DFT results

- Ca2ScPd3 (P4/mmm): r²SCAN conventional cell volume 121.7 Å³, number of formula units Z 1, volume per atom 20.29 Å³
- C15b MgLaNi4: PET-OMat-S (machine-learned potential) conventional cell volume 360.4 Å³, number of atoms in the cell 24
- CoNi2O3 (P-3m1): GGA-PBE conventional cell volume (6 atoms) 56.77 Å³
- hcp titanium: EAM (force field) conventional cell volume 35.73 Å³, number of atoms in the cell 2
- C6H10Cl4N4Pt (P-1): HSE06+D3 conventional cell volume 319.5 Å³, number of formula units Z 1, volume per atom 12.78 Å³
- AsI3 (R-3): LDA (remark: it relaxed far from the starting structure) conventional cell volume (hexagonal axes, 24 atoms) 818.6 Å³
- Li2ZnSnSTe3 (Cm): PET-OMat-S (machine-learned potential) conventional cell volume 463.0 Å³, number of formula units Z 2, volume per atom 28.94 Å³
- CaLaAuSi3 (Amm2): r²SCAN conventional cell volume 528.8 Å³, number of formula units Z 4
- MgAg2SnS4 (I-4): HSE conventional cell volume 385.8 Å³, number of atoms in the cell 16
- NaMgMoO4(OH) (Pnma): HSE conventional cell volume 446.4 Å³, number of formula units Z 4, volume per atom 12.40 Å³
- ZrPdAg (I4mm): GGA-PBEsol conventional cell volume (Z = 2) 105.0 Å³
- Sr2Y2Se5 (C2/m): r²SCAN conventional cell volume 4444 Å³, number of atoms in the cell 144
- BeCdSn2P4 (I-4): PET-OMat-S+D3(BJ) (machine-learned potential) conventional cell volume (Z = 2) 353.4 Å³, volume per atom 22.09 Å³
- RaCd2Sb2 (P-3m1): SCAN conventional cell volume 167.0 Å³, number of atoms in the cell 5, volume per atom 33.39 Å³
- Y3CF5 (P-62m): GGA-PBEsol conventional cell volume 127.5 Å³, number of atoms in the cell 9
- ordered Cs0.5K1.5S (Fmmm): r²SCAN conventional cell volume (48 atoms) 1774 Å³
- La3AlTe6 (Cmc21): r²SCAN conventional cell volume 1461 Å³, number of atoms in the cell 40
- LiPbVF6 (P-31c): PBE+U conventional cell volume (18 atoms) 263.0 Å³
- CaAg2GaF8 (P2/m): r²SCAN conventional cell volume (Z = 1) 173.2 Å³
- Li3AgLu4Te8 (P-3m1): r²SCAN conventional cell volume (16 atoms) 445.1 Å³, volume per atom 27.82 Å³
- Ba4S3Cl2 (C2/m): r²SCAN conventional cell volume 670.1 Å³, number of atoms in the cell 18
- HfTi6C7 (R-3m): GGA-PBE conventional cell volume (hexagonal axes) 442.3 Å³, number of atoms in the cell 42
- LaFeTh2O6 (R-3m): r2SCAN+U conventional cell volume (hexagonal axes, 60 atoms) 966.0 Å³, volume per atom 16.10 Å³
- SrMg5SeS5 (P1): GGA-PBEsol conventional cell volume 232.6 Å³, number of atoms in the cell 12